Compound  Space group  System  Method  Largest on-site spin moment [Bohr magnetons]
intermetallic TaCoPd₆  P6̄m2  fixed TaNbPd₆ cell  r2SCAN meta-GGA  2.370